Computed values

| crystal | space group | system | functional | result |
|---|---|---|---|---|
| Ga6NP5 | C222 | - | DFT-r2SCAN | lattice parameter a 5.302 angstrom; unit-cell parameter b 15.80 angstrom; c lattice constant 5.297 angstrom |
| Mg2NiAg | Fm-3m | (110) surface, 8.9 Å film | DFT (LDA) | vacuum work function 4.15 eV |
| La6Nb5SiO24 | P-1 | - | DFT-r2SCAN | V/N 13.9 Å3/atom |
| BaCaMg | I4/mmm | - | DFT-r2SCAN | calculated Eg 0.00 eV |
| Cu2MgGeTe4 | I-42m | - | HSE06+D3 | calculated Eg 1.01 eV |
| SrMg2Cu2Ge2 | R-3m | - | DFT-r2SCAN | unscreened plasma energy ħω_pl 3.7 eV; r.m.s. band velocity at the Fermi level 0.68 ×10⁶ m/s; N(EF) for both spins 0.22 per eV per atom; λe-ph 0.23; λtr 0.22; energy below which phonons contribute 50% of the transport coupling constant λtr 15 meV |
| V2CoPt6 | Fmmm | - | DFT-r2SCAN | second-order elastic constant C11 331 GPa; second-order elastic constant C12 172 GPa; second-order elastic constant C13 208 GPa; second-order elastic constant C22 342 GPa; second-order elastic constant C23 171 GPa; second-order elastic constant C33 335 GPa |
| YNi2Sn3 | I4/mmm | 119Sn Mössbauer spectrum | DFT-r2SCAN | average isomer shift relative to CaSnO3 or SnO2 1.80 mm/s |